Computed values

r²SCAN+SOC gives Na6InF12 in R-3 a magnetocrystalline anisotropy K of -0.0018 MJ/m³, a magnetocrystalline anisotropy (MCA) of -0.0005 meV per magnetic atom and a spin magnetization μ₀M of 0.13 T.
r²SCAN predicts that Ti3FeRh2 in Cmmm has a local magnetic moment on Fe of 1.90 Bohr magnetons and a local magnetic moment on Rh of 0.21 Bohr magnetons.
HSE06+SOC gives holes in ilmenite-type CuVO3 in R-3 a Seebeck coefficient α for a doping density of 1e+18/cm³ at 600 K of 874 μV K⁻¹, a Seebeck coefficient α for a doping density of 1e+19/cm³ at 600 K of 676 μV K⁻¹, a Seebeck coefficient α for a doping density of 1e+20/cm³ at 600 K of 478 μV K⁻¹ and a Seebeck coefficient α for a doping density of 1e+21/cm³ at 600 K of 278 μV K⁻¹.
r²SCAN+rVV10 predicts that ordered Bi2Se0.5Te2.5 in R-3m (uniaxial strain ∥ [1-100]: +1.6%, transverse dimensions constant) has a wavenumber of the lowest-lying optical phonon at the Brillouin zone centre (negative if imaginary) of 13.36 cm^-1.
r²SCAN gives Co2GaN3 in Imm2 an incompressibility of 160 GPa.
r²SCAN+rVV10 gives orthorhombic MoF6 a m*_DOS (electrons) of 14 m0, an effective density of states at the conduction band edge at 300 K of 1.4e+21 cm⁻³, a CB1–CB2 separation of 0.00 eV, a hole eff. mass of 13 m0, a hole density-of-states effective mass of 13 m0 and a 300 K effective density of valence-band states N_V of 1.2e+21 cm⁻³.
HSE predicts that ordered Cd0.6Hg0.4S in Imm2 (biaxially strained by -0.75% in the (001) plane) has a calculated bandgap of 1.29 eV.
r²SCAN gives the (110) facet of BeSiB2 in I41/amd a surface energy of 1.41 J/m².